Simulation summary

Compound & Symmetry & Case & Functional & Result \\
\hline
monoclinic Si & C2/m & substitutional Ga impurity (site 2 of 4), dopant: Ga, 12.5% & r2SCAN & lattice parameter along the a axis 14.23 Å; b 3.721 Å; unit cell dimension c 6.498 Å; avg. dopant–NN distance (4 neighbors) 2.498 Å; relative change in volume per atom 2.135 % \\
PbSnSSe & R3m & - & PBEsol & lattice parameter along the a axis 4.189 Å; unit cell dimension c 20.53 Å; calculated density 6.979 g/cc; average nearest-neighbor distance 2.926 Å \\